VZn2Al (P4/mmm) was studied in PET-OMAD-S (machine-learned potential), where its formation energy from the elements equals -0.17 eV/atom. Within r2SCAN, Sr2Au4Sn3Sb (P-4m2) is found to have a CIE 1976 lightness of 77, a CIELAB a* of 0.00, a b* (CIELAB color) of 5 and a chroma C* of 5.